hexagonal WC (P-6m2) | rVV10 | formation energy -0.06 eV per atom [measured: formation enthalpy -40.041 kJ/mol (298 K)]
ScMg$_2$Au (P4mm) | r²SCAN | formation energy -0.42 eV per atom
MgZr3N4 (I4/mmm) | r²SCAN | formation energy -1.80 eV per atom
TlZn(SO4)Cl (P21/c) | r²SCAN | formation energy -1.49 eV per atom
RuNi$_4$Al$_5$ (P4/mmm) | WC (remark: doubtful: it includes the strain energy of another functional's geometry) | formation energy -0.66 eV per atom
Ag$_2$Te$_2$S (C2/m) | GGA-PBEsol | formation energy 0.03 eV per atom
Sc$_2$GaC (C2/c) | r²SCAN | formation energy -0.62 eV per atom
Zr$_3$AlCN (P$\bar{3}$m1) | WC (remark: doubtful: it includes the strain energy of another functional's geometry) | formation energy -1.13 eV per atom
Rb2TlInSe4 (I-4) | r2SCAN+rVV10 | formation energy -0.91 eV per atom
Zr$_3$CoNiCuAl$_3$ (P$\bar{6}$) | r²SCAN | formation energy -0.58 eV per atom
TaZn$_2$Al$_5$ (C2/m) | r2SCAN+SOC | formation energy -0.09 eV per atom
Ta$_3$NbC$_2$ (Pm) | HSE (remark: doubtful: it includes the strain energy of another functional's geometry) | formation energy -0.76 eV per atom
Ge3As2Se3 (P21) | r2SCAN+rVV10 | formation energy -0.16 eV per atom
Bi$_2$Ge$_3$Te$_6$ (Cm) | r2SCAN+rVV10 | formation energy -0.13 eV per atom [measured: Bi2Ge3Te6 (R-3m): formation enthalpy -234 kJ/mol, or -0.22 eV/atom]
Hf$_3$PtS$_6$Se$_2$ (C2/m) | rev-vdW-DF2 | formation energy -1.27 eV per atom
TaMn4Ga (F-43m) | r²SCAN | formation energy 0.00 eV per atom